DFT-r2SCAN gives Sc2Ni2Ge (scandium nickel germanide) (C2/c, No. 15) a plasma frequency ωp of 2.73 eV, a root-mean-square Fermi velocity of 2.73 ×10⁵ m/s, a ρλ of 19.6 ×10⁻¹⁶ Ω m², a lowest free-carrier plasma energy of 2.29 eV, an ωp,max of 2.97 eV and a best-axis ρλ of 16.9 ×10⁻¹⁶ Ω m².
DFT-r2SCAN gives Ag2NbVS4 (P-6m2) a plasma frequency ωp of 0.70 eV, a root-mean-square Fermi velocity of 2.28 ×10⁵ m/s, a ρλ of 242 ×10⁻¹⁶ Ω m², a lowest free-carrier plasma energy of 0.67 eV, an ωp,max of 0.71 eV and a best-axis ρλ of 221 ×10⁻¹⁶ Ω m².